First-principles data

Q: What does DFT-r2SCAN give for Ca2Ni3Si5 in Ibam?
A: The imaginary part of the dielectric constant due to interband transitions at 0.5 eV is 94, the imaginary part of the dielectric constant due to interband transitions at 0.75 eV is 44, the imaginary part of the dielectric constant due to interband transitions at 1 eV is 29, the imaginary part of the dielectric constant due to interband transitions at 1.25 eV is 19, the imaginary part of the dielectric constant due to interband transitions at 1.5 eV is 16 and the imaginary part of the dielectric constant due to interband transitions at 2 eV is 11.

Q: What does r2SCAN+rVV10 give for a β-K2SO4-type Rb2ZnBr4(0 0 1) slab (terminated by Rb over 2 Br)?
A: The surface formation energy is 0.15 J/m2.

Task: estimate the DFT-r2SCAN result for Na2Fe2OSe2 in I4/mmm (at a temperature of 300 K).
Answer: grain-interior phonon thermal conductivity parallel to a at 100 nm grain size 3.2 W/m·K, κL along b in a single 100 nm grain 3.2 W/m·K and phonon thermal conductivity in the c direction inside one 100 nm grain 1.1 W/m·K

Q: What does DFT-HSE06 give for F on O's site next to a vacancy of Zr in monoclinic ZrO2 in P21/c (remark: the host may rearrange around F_O–v_Zr(+1); F_O–v_Zr can rearrange into a lower defect; shallow levels aren't counted)?
A: The highest stable q is 1 e.

Q: What does r2SCAN+U give for PbCu6O8 in Fm-3m (temperature: 300, grain: 50)?
A: The r2SCAN+U BTE 4ph share of heat-carrying phonon scattering at T = 300 K is 3.9 %, the phonon mean free path at 50% cumulative lattice thermal conductivity at 300 K (BTE, r2SCAN+U) is 108.3 nm and the normalised phonon thermal conductivity κph/κph,bulk at grain size d = 50 nm and T = 300 K (r2SCAN+U) is 38 %.

Task: estimate the DFT-r2SCAN result for TiFeNiZn in F-43m.
Answer: N(EF) 0.61 per eV per atom

Task: estimate the DFT-HSE06 result for Li15CuAl16O32 in P3m1.
Answer: heat of formation -2.77 eV atom⁻¹

Q: What does DFT-r2SCAN give for a LaPdPtGa2(1 0 3) slab in P4/nmm?
A: The electron work function is 3.87 eV.

Task: estimate the DFT-HSE06 result for La2Co4SiGeN2 in Amm2 (spins alternating (010) planes).
Answer: calculated bandgap 0.00 eV

Task: estimate the DFT-r2SCAN result for a Rb3MnH5(1 1 0) slab in I4/mcm (terminated by Rb over 2 H, from the bulk band edges).
Answer: surface electron affinity 0.63 eV

Q: What does DFT-r2SCAN give for RbNaZn3O4 in Cm?
A: The compression modulus is 90 GPa.

Task: estimate the r2SCAN+U result for Bi2NiMnO6 in C2/c (at a temperature of 600 K).
Answer: grain-interior phonon thermal conductivity parallel to a at 100 nm grain size 1.4 W/m·K, κL along b in a single 100 nm grain 1.4 W/m·K and phonon thermal conductivity in the c direction inside one 100 nm grain 1.4 W/m·K

Q: What does rev-vdW-DF2 give for SrCaI4 in P2/m (remark: without LO-TO splitting)?
A: The highest optical phonon frequency at Γ is 189 cm-1.

Q: What does DFT-r2SCAN give for CuZn2AlS4 in I-42m (at a temperature of 300 K)?
A: The frequency ω at which the normalized cumulative κL of 100 nm grains reaches 50% is 58 cm-1 and the frequency ω at which the normalized cumulative κL of 100 nm grains reaches 90% is 119 cm-1.

Q: What does DFT-r2SCAN give for MnFe2Ru in I4/mmm?
A: The logarithmic volume derivative of the magnetic moment is 1.02 and the bulk modulus is 155 GPa.

Task: estimate the DFT-r2SCAN result for Ba2AuAl2 in C2/c.
Answer: electric field gradient Vzz at Ba 12.7 ×10²¹ V/m², asymmetry parameter η of the Ba EFG tensor 0.74, Ba quadrupolar coupling magnitude 72.6 MHz, highest NQR transition frequency for Ba 39.5 MHz, electric field gradient Vzz at Al 1.91 ×10²¹ V/m² and asymmetry parameter η of the Al EFG tensor 0.53

Q: What does HLE17 give for NdPd2Sn2 in I4/mmm (uniaxial strain ∥ [100]: -3%)?
A: The net magnetization is 0.87 μ_B/atom.

Q: What does DFT-r2SCAN give for Ru-99 Mossbauer data on SrRu2Ge3 in Cmcm?
A: The isomer shift (IS) at the Ru site relative to Ru metal is -0.52 mm/s, the Ru Mössbauer quadrupole coupling constant e²qQ is -0.39 mm/s, the electric field gradient Vzz at Ru is -5.00 ×10²¹ V/m² and the asymmetry parameter η of the Ru EFG tensor is 0.75.

Task: estimate the DFT-r2SCAN result for PdInGa5 in P4/mmm.
Answer: per-atom electron population of the occupied Ga(4s) states 1.2, Ga 4s-band center vs. EF (occupied states) -5.59 eV, per-atom electron population of the occupied Ga(4p) states 1.8 and Ga 4p-band center vs. EF (occupied states) -3.90 eV

Q: What does r2SCAN+rVV10 give for CsK2Sc(PO4)2 in P-3m1?
A: The electron DOS mass is 1.55 m_e, the hole density-of-states effective mass is 8.51 m_e, the smallest splitting between the lowest and next conduction bands near the conduction band minimum is 0.21 eV, the smallest principal value of the conduction-band effective mass tensor is 1.21 m_e, the effective electron mass mn* in the direction of largest mass is 3.76 m_e and the absolute CBM offset between spin channels is 0.00 eV.

Q: What does DFT-r2SCAN give for Hf2TiS4 in C2/m?
A: The electric field gradient Vzz at Hf is -12.0 ×10²¹ V/m², the asymmetry parameter η of the Hf EFG tensor is 0.09, the Hf quadrupolar coupling magnitude is 977 MHz, the highest NQR transition frequency for Hf is 209 MHz, the electric field gradient Vzz at Ti is -2.76 ×10²¹ V/m² and the asymmetry parameter η of the Ti EFG tensor is 0.80.

Task: estimate the DFT-r2SCAN result for NbFe2Rh3 in P-4m2 (remark: the magnetic order is undecided).
Answer: maximum local moment m_max 3.02 Bohr magnetons, net magnetization 0.83 T, magnitude of the spin polarisation P at the Fermi energy 20 % and ferromagnetic stabilization energy relative to the lowest competing magnetic order 0.0 meV per magnetic atom

Task: estimate the DFT-r2SCAN result for Li2Ca6Sc4O11 in P-3m1.
Answer: volume 13.0 Å³/atom

Q: What does MACE-MPA-0 (machine-learned potential) give for Sc2PdCu in P4/mmm?
A: The lowest zone-centre optic mode frequency (negative when imaginary) is 93.91 cm-1.